Simulation summary

| Formula | Space group | Functional | Magnetic moment [μ_B/atom] |
|---|---|---|---|
| antiperovskite Ca3SnO | Pm-3m, No. 221 | hybrid DFT (HSE06) | 0.0 |
| Sc3Fe2Co7 | R-3m, No. 166 | DFT (r2SCAN) | 1.2 |